First-principles data

Calculations on substitutional Tl on Ge or Si sites at the Si₀.₅Ge₀.₅/Ge(001) interface (0.78×10¹⁴ per cm²) with r2SCAN (remark: the alloy is an ordered stand-in) yield an interfacial segregation energy (Ge bulk reference) of 0.03 eV and an E_seg (relative to bulk Si₀.₅Ge₀.₅) of -0.12 eV.